Simulation summary

| compound | symmetry | case | theory | result | experimental value |
|---|---|---|---|---|---|
| ZrIn | P4/nmm, No. 129 | lattice parameters set to ZrAg values | PW91+SOC | density of states N(E) averaged over approximately E<sub>F</sub> ± 0.2 eV 1.172 states/eV per atom; average v<sub>F</sub> 2.978 10⁵ m/s | - |
| Mn3Sn | Pm-3m | - | r2SCAN | largest atomic magnetic moment 4.07 Bohr magnetons; J<sub>s</sub> 0.73 T; abs((N_↑ − N_↓)/(N_↑ + N_↓)) at E<sub>F</sub> 21 %; energy of the lowest non-ferromagnetic order relative to the ferromagnetic state -107.9 meV per magnetic atom | Mn3Sn (phase not stated): ordered moment 3 μB (for Mn, approximate, non-collinear 120 degree order) |